HSE06 + SOC run on CaRu2P2 [I4/mmm], CB electrons finished: Seebeck coefficient at 300 K (doping 1e+18 per cm³) = -1 μV/K, Seebeck coefficient at 300 K (doping 1e+19 per cm³) = -1 μV/K, Seebeck coefficient at 300 K (doping 1e+20 per cm³) = -1 μV/K, Seebeck coefficient at 300 K (doping 1e+21 per cm³) = -1 μV/K
HSE06 + SOC run on SbB2O4F [P3_2], CB electrons finished: Seebeck coefficient at 300 K (doping 1e+18 per cm³) = -666 μV/K, Seebeck coefficient at 300 K (doping 1e+19 per cm³) = -468 μV/K, Seebeck coefficient at 300 K (doping 1e+20 per cm³) = -273 μV/K, Seebeck coefficient at 300 K (doping 1e+21 per cm³) = -99 μV/K
HSE06 + SOC run on BaTa2O3(AsO4)2 [R-3m], holes finished: Seebeck coefficient at 300 K (doping 1e+18 per cm³) = 742 μV/K, Seebeck coefficient at 300 K (doping 1e+19 per cm³) = 543 μV/K, Seebeck coefficient at 300 K (doping 1e+20 per cm³) = 345 μV/K, Seebeck coefficient at 300 K (doping 1e+21 per cm³) = 149 μV/K
r²SCAN + SOC run on MoO3 (molybdic oxide) [Cmcm], CB electrons (remark: The undoped crystal's own electrons and holes change the coefficient by 10 μV/K or more up to 10¹⁹ per cm³ at 600 K and up to 10²⁰ at 900 K, and the second set's often at heavier doping and lower temperature too. Those values hang on the gap, and on giving electrons and holes the same relaxation time. r2SCAN usually makes a gap too narrow. HSE06 gives these bands a gap of 1.10 eV) finished: Seebeck coefficient at 300 K (doping 1e+18 per cm³) = -455 μV/K, Seebeck coefficient at 300 K (doping 1e+19 per cm³) = -262 μV/K, Seebeck coefficient at 300 K (doping 1e+20 per cm³) = -86 μV/K, Seebeck coefficient at 300 K (doping 1e+21 per cm³) = -17 μV/K
r²SCAN + SOC run on CaSiF6 (calcium silicofluoride) [Fm-3m], hole carriers (remark: The holes are so heavy that they may hop rather than move in bands, which the calculation assumes) finished: Seebeck coefficient at 300 K (doping 1e+18 per cm³) = 846 μV/K, Seebeck coefficient at 300 K (doping 1e+19 per cm³) = 648 μV/K, Seebeck coefficient at 300 K (doping 1e+20 per cm³) = 450 μV/K, Seebeck coefficient at 300 K (doping 1e+21 per cm³) = 251 μV/K
HSE06 + SOC run on BaGa2B2O7 [Cmcm], hole carriers finished: Seebeck coefficient at 300 K (doping 1e+18 per cm³) = 737 μV/K, Seebeck coefficient at 300 K (doping 1e+19 per cm³) = 539 μV/K, Seebeck coefficient at 300 K (doping 1e+20 per cm³) = 341 μV/K, Seebeck coefficient at 300 K (doping 1e+21 per cm³) = 145 μV/K
HSE06 + SOC run on In2BP3O12 [P63/m], holes (remark: The holes are so heavy that they may hop rather than move in bands, which the calculation assumes) finished: Seebeck coefficient at 300 K (doping 1e+18 per cm³) = 756 μV/K, Seebeck coefficient at 300 K (doping 1e+19 per cm³) = 558 μV/K, Seebeck coefficient at 300 K (doping 1e+20 per cm³) = 360 μV/K, Seebeck coefficient at 300 K (doping 1e+21 per cm³) = 169 μV/K
HSE06 + SOC run on KAuS [Cmcm], hole carriers finished: Seebeck coefficient at 300 K (doping 1e+18 per cm³) = 532 μV/K, Seebeck coefficient at 300 K (doping 1e+19 per cm³) = 337 μV/K, Seebeck coefficient at 300 K (doping 1e+20 per cm³) = 171 μV/K, Seebeck coefficient at 300 K (doping 1e+21 per cm³) = 84 μV/K
r²SCAN + SOC run on BaAg2SiSe4 [I222], electrons (remark: The undoped crystal's own electrons and holes change the coefficient by 10 μV/K or more up to 10¹⁸ per cm³ at 900 K, and the second set's often at heavier doping and lower temperature too. Those values hang on the gap, and on giving electrons and holes the same relaxation time. r2SCAN usually makes a gap too narrow. HSE06 gives these bands a gap of 1.23 eV) finished: Seebeck coefficient at 300 K (doping 1e+18 per cm³) = -311 μV/K, Seebeck coefficient at 300 K (doping 1e+19 per cm³) = -135 μV/K, Seebeck coefficient at 300 K (doping 1e+20 per cm³) = -53 μV/K
HSE06 + SOC run on Ca3Al3SbSi2O14 [P321], hole carriers (remark: The holes are so heavy that they may hop rather than move in bands, which the calculation assumes) finished: Seebeck coefficient at 300 K (doping 1e+18 per cm³) = 770 μV/K, Seebeck coefficient at 300 K (doping 1e+19 per cm³) = 571 μV/K, Seebeck coefficient at 300 K (doping 1e+20 per cm³) = 374 μV/K, Seebeck coefficient at 300 K (doping 1e+21 per cm³) = 180 μV/K
r²SCAN + SOC run on Zn4OS3 [P-43m], hole carriers finished: Seebeck coefficient at 300 K (doping 1e+18 per cm³) = 618 μV/K, Seebeck coefficient at 300 K (doping 1e+19 per cm³) = 421 μV/K, Seebeck coefficient at 300 K (doping 1e+20 per cm³) = 234 μV/K, Seebeck coefficient at 300 K (doping 1e+21 per cm³) = 87 μV/K
HSE06 + SOC run on ordered Cd0.5Zn0.5O [Pmn2_1], hole carriers finished: Seebeck coefficient at 300 K (doping 1e+18 per cm³) = 657 μV/K, Seebeck coefficient at 300 K (doping 1e+19 per cm³) = 460 μV/K, Seebeck coefficient at 300 K (doping 1e+20 per cm³) = 270 μV/K, Seebeck coefficient at 300 K (doping 1e+21 per cm³) = 108 μV/K